Simulation summary

InAl₃Sb₄ in I-42m by DFT-r2SCAN => softest optical mode frequency at q = 0 (negative if unstable) 59.99 cm^-1, direction-averaged lattice contribution to the thermal conductivity at 300 K 21.14 W/mK, 300 K lattice thermal conductivity (LTC) transverse to the c axis 21.82 W/mK, lattice contribution to the c-axis thermal conductivity at 300 K 19.79 W/mK, Tr(κL)/3 at 300 K with zero isotopic mass variance 21.43 W/mK
Rb₄HClBr₂ in P2/m, uniaxial strain ε = -2% along [001] by DFT-HSE06 => softest optical mode frequency at q = 0 (negative if unstable) 35.43 cm^-1
Rb₃CdH₅ in I4/mcm, under biaxial strain of +2.4% in the (001) plane by DFT-PBEsol => softest optical mode frequency at q = 0 (negative if unstable) 25.42 cm^-1, average ε∞ 3.188, orientationally averaged refractive index in the long-wavelength limit 1.785, refractive index difference ne − no 0.024
Mg₂HfO₄ in Imma by DFT-PBEsol => softest optical mode frequency at q = 0 (negative if unstable) 77.28 cm^-1, average ε∞ 3.626, orientationally averaged refractive index in the long-wavelength limit 1.904